Computed values

PBEsol+DMFT gives TaW₄MoP₆ (P3m1) a largest screened d-shell local moment in the paramagnetic phase of 0.160 Bohr magnetons, a highest instantaneous on-site magnetic moment of the d electrons of 1.778 Bohr magnetons and a quasiparticle mass renormalisation of 1.028.
PBEsol+DMFT gives FeCo₄In₅ (P4/mmm) a largest screened d-shell local moment in the paramagnetic phase of 2.124 Bohr magnetons and a highest instantaneous on-site magnetic moment of the d electrons of 2.458 Bohr magnetons.
PBEsol+DMFT gives CrPd₂PtNi₄ (P4/mmm) (remark: not the ground state) a largest screened d-shell local moment in the paramagnetic phase of 3.488 Bohr magnetons and a highest instantaneous on-site magnetic moment of the d electrons of 3.758 Bohr magnetons.
PBEsol+DMFT gives CoB (Pnma) a largest screened d-shell local moment in the paramagnetic phase of 0.058 Bohr magnetons, a highest instantaneous on-site magnetic moment of the d electrons of 1.403 Bohr magnetons and a quasiparticle mass renormalisation of 1.283.